When K2Sc2Te6U (C2/m, #12) is calculated with r2SCAN+rVV10, the conduction-band density-of-states effective mass is 7.8 m_0, the effective DOS Nc (T = 300 K) is 5.5e+20 per cm³, the energy distance to the next-lowest conduction band with the same spin orientation is 0.04 eV, the effective mass of a hole (m*h) is 0.76 m_0, the density-of-states mass md* for holes is 1.2 m_0 and the NV (300 K) is 3.2e+19 per cm³.

We ran r2SCAN meta-GGA on GeIr2SiV2 (Pm, #6) and found that its conduction-band density-of-states effective mass is 0.79 m_0, its effective DOS Nc (T = 300 K) is 1.8e+19 per cm³, its energy of the next conduction band above the lowest one is 0.01 eV, its effective mass of a hole (m*h) is 0.96 m_0, its density-of-states mass md* for holes is 2.0 m_0 and its NV (300 K) is 7.1e+19 per cm³.

We ran r2SCAN+rVV10 on Bi2Cs2MgYb (P-4m2, #115) and found that its conduction-band density-of-states effective mass is 0.48 m_0, its effective DOS Nc (T = 300 K) is 8.4e+18 per cm³, its energy of the next conduction band above the lowest one is 0.30 eV and its E(VB) − E(VB−1) is 0.00 eV.

We ran r2SCAN+U on MgFeF6 (P-1) and found that its conduction-band density-of-states effective mass is 9.2 m_0, its effective DOS Nc (T = 300 K) is 7e+20 per cm³, its energy distance to the next-lowest conduction band with the same spin orientation is 1.82 eV, its effective mass of a hole (m*h) is 23 m_0, its density-of-states mass md* for holes is 18 m_0 and its NV (300 K) is 1.9e+21 per cm³.

When C16H10BrNO4 (P-1, #2) is calculated with r2SCAN+rVV10, the conduction-band density-of-states effective mass is 6.6 m_0, the effective DOS Nc (T = 300 K) is 4.3e+20 per cm³, the energy of the next conduction band above the lowest one is 0.11 eV, the effective mass of a hole (m*h) is 21 m_0, the density-of-states mass md* for holes is 13 m_0 and the NV (300 K) is 1.2e+21 per cm³.

When Fr4NpO5 (I4, #79) is calculated with r2SCAN+rVV10, the conduction-band density-of-states effective mass is 16 m_0, the effective DOS Nc (T = 300 K) is 1.6e+21 per cm³, the energy distance to the next-lowest conduction band with the same spin orientation is 0.49 eV, the density-of-states mass md* for holes is 26 m_0, the NV (300 K) is 3.4e+21 per cm³ and the energy separation to the next valence band of the same spin is 0.57 eV.

We ran r2SCAN meta-GGA on Li5NbO5 (C2/m, #12) and found that its conduction-band density-of-states effective mass is 2.0 m_0, its effective DOS Nc (T = 300 K) is 7.1e+19 per cm³, its energy of the next conduction band above the lowest one is 0.05 eV, its effective mass of a hole (m*h) is 1.9 m_0, its density-of-states mass md* for holes is 6.6 m_0 and its NV (300 K) is 4.3e+20 per cm³.

We ran r2SCAN+rVV10 on I6PaRb (C2/m, #12) and found that its conduction-band density-of-states effective mass is 29 m_0, its effective DOS Nc (T = 300 K) is 3.8e+21 per cm³, its energy of the next conduction band above the lowest one is 0.13 eV, its effective mass of a hole (m*h) is 1.1 m_0, its density-of-states mass md* for holes is 1.4 m_0 and its NV (300 K) is 4.1e+19 per cm³.

When NiPdTeO6 (P42nm) is calculated with r2SCAN+U, the conduction-band density-of-states effective mass is 0.80 m_0, the effective DOS Nc (T = 300 K) is 1.8e+19 per cm³, the energy distance to the next-lowest conduction band with the same spin orientation is 0.10 eV, the effective mass of a hole (m*h) is 9.8 m_0, the density-of-states mass md* for holes is 8.9 m_0 and the NV (300 K) is 6.7e+20 per cm³.

When C8H6MoO3 (P21/c) is calculated with r2SCAN+rVV10, the conduction-band density-of-states effective mass is 10 m_0, the effective DOS Nc (T = 300 K) is 8.2e+20 per cm³, the energy of the next conduction band above the lowest one is 0.00 eV, the effective mass of a hole (m*h) is 19 m_0, the density-of-states mass md* for holes is 14 m_0 and the NV (300 K) is 1.2e+21 per cm³.

When F13K5Pb2 (C2/m, #12) is calculated with r2SCAN meta-GGA, the conduction-band density-of-states effective mass is 1.1 m_0, the effective DOS Nc (T = 300 K) is 3e+19 per cm³, the energy of the next conduction band above the lowest one is 0.86 eV, the effective mass of a hole (m*h) is 20 m_0, the density-of-states mass md* for holes is 22 m_0 and the NV (300 K) is 2.5e+21 per cm³.

When F12Li3NaZn4 (Im-3, #204) is calculated with r2SCAN meta-GGA, the conduction-band density-of-states effective mass is 0.54 m_0, the effective DOS Nc (T = 300 K) is 1e+19 per cm³, the energy of the next conduction band above the lowest one is 4.44 eV, the effective mass of a hole (m*h) is 2.2 m_0, the density-of-states mass md* for holes is 6.6 m_0 and the NV (300 K) is 4.2e+20 per cm³.

When Ga3Cm(BO3)4 (R32, #155) is calculated with r2SCAN meta-GGA, the conduction-band density-of-states effective mass is 7.1 m_0, the effective DOS Nc (T = 300 K) is 4.8e+20 per cm³, the energy distance to the next-lowest conduction band with the same spin orientation is 0.01 eV, the spin splitting between the conduction band edges is 0.68 eV, the effective mass of a hole (m*h) is 5.4 m_0 and the density-of-states mass md* for holes is 6.1 m_0.

We ran r2SCAN meta-GGA on AgBiF6Pd (P42nm, #102) and found that its conduction-band density-of-states effective mass is 20 m_0, its effective DOS Nc (T = 300 K) is 2.3e+21 per cm³, its energy distance to the next-lowest conduction band with the same spin orientation is 0.00 eV, its effective mass of a hole (m*h) is 9.8 m_0, its density-of-states mass md* for holes is 8.2 m_0 and its NV (300 K) is 5.9e+20 per cm³.

We ran r2SCAN+rVV10 on Br6Fr2HoNa (Fm-3m, #225) and found that its conduction-band density-of-states effective mass is 4.1 m_0, its effective DOS Nc (T = 300 K) is 2.1e+20 per cm³, its energy of the next conduction band above the lowest one is 0.00 eV, its effective mass of a hole (m*h) is 1.9 m_0, its density-of-states mass md* for holes is 7.3 m_0 and its NV (300 K) is 5e+20 per cm³.

When C2H8NO6P (P21/c, #14) is calculated with r2SCAN+rVV10, the conduction-band density-of-states effective mass is 20 m_0, the effective DOS Nc (T = 300 K) is 2.3e+21 per cm³, the energy of the next conduction band above the lowest one is 0.00 eV, the effective mass of a hole (m*h) is 13 m_0, the density-of-states mass md* for holes is 10 m_0 and the NV (300 K) is 8.1e+20 per cm³.